DFT results

At the HSE06 hybrid DFT level, CaO2 (space group I4/mmm) shows a unit cell volume of 73.38 Å³, a number of atoms in the cell of 6 and a volume per atom of 12.23 Å³.
At the HSE06 hybrid DFT level, Ta2Sr3O8 (space group R-3m) shows a cell volume (hexagonal axes, Z = 3) of 621.1 Å³.
According to PET-OMAD-S (machine-learned potential), CdSnBi2 (space group I-42d) has a cell volume V (16 atoms) of 598.4 Å³ and a volume per atom of 37.40 Å³.
According to DFT-LDA, tetragonal PTO (remark: doubtful: it relaxed to a cell whose proportions differ from the given one's by over 8%) has a unit cell volume of 59.92 Å³, a number of formula units Z of 1 and a volume per atom of 11.98 Å³.